Calculated properties

When CaYO2 (R-3m) is calculated with a learned potential, on a structure that the potential relaxed and DFT didn't, the mean atomic volume of the structure optimised with a machine-learned potential and not with DFT is 17.96 A^3/atom, the ΔE_f with both energy and relaxation from an ML potential instead of DFT is -3.087 eV/atom and the MLP-predicted formation energy with respect to competing phases for a structure relaxed by the MLP only, without DFT is 232 meV atom⁻¹.
When LiMgZr2Pd2 (P4mm) is calculated with a learned potential, on a structure that the potential relaxed and DFT didn't, the mean atomic volume of the structure optimised with a machine-learned potential and not with DFT is 17.56 A^3/atom, the ΔE_f with both energy and relaxation from an ML potential instead of DFT is -0.511 eV/atom and the MLP-predicted formation energy with respect to competing phases for a structure relaxed by the MLP only, without DFT is -1 meV atom⁻¹.